* Mg₄P₂O (#139): DFT (r2SCAN) elastic stiffness constant C11 186 GPa, elastic stiffness constant C12 28.1 GPa, elastic stiffness constant C13 55.2 GPa, elastic stiffness constant C33 168 GPa, elastic stiffness constant C44 60.9 GPa, elastic stiffness constant C66 57.3 GPa
* NaMg2TcN4 (Pmn21): DFT (r2SCAN) elastic stiffness constant C11 163 GPa, elastic stiffness constant C12 93.5 GPa, elastic stiffness constant C13 74.9 GPa, elastic stiffness constant C22 154 GPa, elastic stiffness constant C23 55.3 GPa, elastic stiffness constant C33 138 GPa
* TiP2S6 (Fdd2): r2SCAN+rVV10 elastic stiffness constant C11 17.7 GPa, elastic stiffness constant C12 9.4 GPa, elastic stiffness constant C13 3.3 GPa, elastic stiffness constant C22 23.6 GPa, elastic stiffness constant C23 15.5 GPa, elastic stiffness constant C33 57.6 GPa
* thallium bismuth telluride (#166): r2SCAN+rVV10 elastic stiffness constant C11 68.5 GPa, elastic stiffness constant C12 17.2 GPa, elastic stiffness constant C13 26.1 GPa, elastic stiffness constant C33 43.3 GPa, elastic stiffness constant C44 31.2 GPa, elastic stiffness constant C14 17.2 GPa
* Ta6FeGa (Pm-3): DFT (r2SCAN) elastic stiffness constant C11 379 GPa, elastic stiffness constant C12 98.1 GPa, elastic stiffness constant C44 73.9 GPa
* La5Mg4Zn (P4/mmm): DFT (r2SCAN) elastic stiffness constant C11 50.9 GPa, elastic stiffness constant C12 30.8 GPa, elastic stiffness constant C13 29.2 GPa, elastic stiffness constant C33 46.2 GPa, elastic stiffness constant C44 35.8 GPa, elastic stiffness constant C66 35.4 GPa
* CuEuNdS₃ (#62): DFT (r2SCAN) elastic stiffness constant C44 46.5 GPa, elastic stiffness constant C55 47.3 GPa, elastic stiffness constant C66 35.2 GPa
* Cu₂Ir₃Mg₃B (#189): DFT (r2SCAN) elastic stiffness constant C11 276 GPa, elastic stiffness constant C12 126 GPa, elastic stiffness constant C13 106 GPa, elastic stiffness constant C33 275 GPa, elastic stiffness constant C44 72.6 GPa
* CuRh₄Fe (#123): DFT (r2SCAN) elastic stiffness constant C11 383 GPa, elastic stiffness constant C12 130 GPa, elastic stiffness constant C13 190 GPa, elastic stiffness constant C33 292 GPa, elastic stiffness constant C44 141 GPa, elastic stiffness constant C66 88.6 GPa
* YBi2O4F (P4/mmm): DFT (r2SCAN) (remark: elastically unstable) elastic stiffness constant C11 191 GPa, elastic stiffness constant C12 98.3 GPa, elastic stiffness constant C13 36.2 GPa, elastic stiffness constant C33 151 GPa, elastic stiffness constant C44 -42.4 GPa, elastic stiffness constant C66 90.9 GPa
* AuNbHf₂ (#123): DFT (r2SCAN) elastic stiffness constant C11 172 GPa, elastic stiffness constant C12 154 GPa, elastic stiffness constant C13 120 GPa, elastic stiffness constant C33 169 GPa, elastic stiffness constant C44 69.7 GPa, elastic stiffness constant C66 54.5 GPa
* SrC₁₈ (#189): r2SCAN+rVV10 elastic stiffness constant C11 930 GPa, elastic stiffness constant C12 141 GPa, elastic stiffness constant C13 3.8 GPa, elastic stiffness constant C33 57.7 GPa, elastic stiffness constant C44 2.4 GPa
* Nb₂FeSe₆ (#12): r2SCAN+rVV10 elastic stiffness constant C11 41.9 GPa, elastic stiffness constant C12 11.2 GPa, elastic stiffness constant C13 15.5 GPa, elastic stiffness constant C22 138 GPa, elastic stiffness constant C23 28.7 GPa, elastic stiffness constant C33 139 GPa
* Rb₂Co(H₂P₂O₇)₂·2H₂O (#2): r2SCAN+U elastic stiffness constant C11 68.9 GPa, elastic stiffness constant C12 7.9 GPa, elastic stiffness constant C13 7.3 GPa, elastic stiffness constant C22 48.1 GPa, elastic stiffness constant C23 13.2 GPa, elastic stiffness constant C33 53.6 GPa
* ReTl₂Cl₆ (#225): r2SCAN+rVV10 elastic stiffness constant C11 35.2 GPa, elastic stiffness constant C12 19.0 GPa, elastic stiffness constant C44 14.5 GPa
* Rh₆Sc₂B (#225): DFT (r2SCAN) elastic stiffness constant C11 328 GPa, elastic stiffness constant C12 158 GPa, elastic stiffness constant C44 112 GPa
* copper silver selenide (#12): DFT (r2SCAN) elastic stiffness constant C11 47.9 GPa, elastic stiffness constant C12 29.5 GPa, elastic stiffness constant C13 10.6 GPa, elastic stiffness constant C22 88.8 GPa, elastic stiffness constant C23 45.8 GPa, elastic stiffness constant C33 44.9 GPa
* Mn₅CrTa₆ (#65): DFT (r2SCAN) elastic stiffness constant C44 88.2 GPa, elastic stiffness constant C55 90.6 GPa, elastic stiffness constant C66 174 GPa
* In₆MgCa₂ (#164): DFT (r2SCAN) elastic stiffness constant C11 63.8 GPa, elastic stiffness constant C12 31.5 GPa, elastic stiffness constant C13 34.0 GPa, elastic stiffness constant C33 66.7 GPa, elastic stiffness constant C44 12.9 GPa, elastic stiffness constant C14 -2.9 GPa
* Pt₂PdCdO₆ (#65): DFT (r2SCAN) elastic stiffness constant C44 37.0 GPa, elastic stiffness constant C55 55.5 GPa, elastic stiffness constant C66 104 GPa
* Sn₂PdFeTa₂ (#122): DFT (r2SCAN) elastic stiffness constant C11 272 GPa, elastic stiffness constant C12 123 GPa, elastic stiffness constant C13 117 GPa, elastic stiffness constant C33 281 GPa, elastic stiffness constant C44 78.5 GPa, elastic stiffness constant C66 72.9 GPa
* Zn₄SrSi₃ (#123): DFT (r2SCAN) elastic stiffness constant C11 118 GPa, elastic stiffness constant C12 50.9 GPa, elastic stiffness constant C13 55.2 GPa, elastic stiffness constant C33 126 GPa, elastic stiffness constant C44 57.7 GPa, elastic stiffness constant C66 35.7 GPa
* Au₄PdBa₇ (#8): DFT (r2SCAN) elastic stiffness constant C11 37.1 GPa, elastic stiffness constant C12 19.8 GPa, elastic stiffness constant C13 15.4 GPa, elastic stiffness constant C22 39.1 GPa, elastic stiffness constant C23 14.7 GPa, elastic stiffness constant C33 34.7 GPa
* C₁₈H₆Mg₃O₁₂ (#148): r2SCAN+rVV10 elastic stiffness constant C11 194 GPa, elastic stiffness constant C12 65.3 GPa, elastic stiffness constant C13 52.5 GPa, elastic stiffness constant C33 65.4 GPa, elastic stiffness constant C44 8.0 GPa, elastic stiffness constant C14 4.2 GPa
* C₃₄H₂₂N₆O₁₄Zn₄ (#2): r2SCAN+rVV10 elastic stiffness constant C11 76.0 GPa, elastic stiffness constant C12 41.8 GPa, elastic stiffness constant C13 43.1 GPa, elastic stiffness constant C22 67.2 GPa, elastic stiffness constant C23 41.9 GPa, elastic stiffness constant C33 53.4 GPa
* SnRhY₂ (#11): DFT (r2SCAN) elastic stiffness constant C44 42.3 GPa, elastic stiffness constant C55 33.7 GPa, elastic stiffness constant C66 30.2 GPa, elastic stiffness constant C15 -6.1 GPa, elastic stiffness constant C25 6.4 GPa, elastic stiffness constant C35 7.1 GPa
* Al₇Ga₂W₂ (#12): DFT (r2SCAN) elastic stiffness constant C11 155 GPa, elastic stiffness constant C12 89.3 GPa, elastic stiffness constant C13 103 GPa, elastic stiffness constant C22 227 GPa, elastic stiffness constant C23 90.5 GPa, elastic stiffness constant C33 167 GPa
* Ru₂MgSr₆O₁₂ (#12): DFT (r2SCAN) elastic stiffness constant C44 67.3 GPa, elastic stiffness constant C55 67.5 GPa, elastic stiffness constant C66 84.0 GPa, elastic stiffness constant C15 -0.1 GPa, elastic stiffness constant C25 -0.7 GPa, elastic stiffness constant C35 0.1 GPa
* ZrSnSi2O7 (C2): DFT (r2SCAN) elastic stiffness constant C44 71.4 GPa, elastic stiffness constant C55 87.2 GPa, elastic stiffness constant C66 49.3 GPa, elastic stiffness constant C15 -9.2 GPa, elastic stiffness constant C25 27.6 GPa, elastic stiffness constant C35 14.6 GPa
* Al₂IrLa₈ (#12): DFT (r2SCAN) elastic stiffness constant C46 4.1 GPa
* CoPO4 (Pnma): r2SCAN+U elastic stiffness constant C44 50.1 GPa, elastic stiffness constant C55 55.8 GPa, elastic stiffness constant C66 57.9 GPa
* diamminenickel(II) chloride (#12): r2SCAN+U+rVV10 elastic stiffness constant C44 18.2 GPa, elastic stiffness constant C55 14.3 GPa, elastic stiffness constant C66 18.3 GPa, elastic stiffness constant C15 3.7 GPa, elastic stiffness constant C25 4.9 GPa, elastic stiffness constant C35 2.6 GPa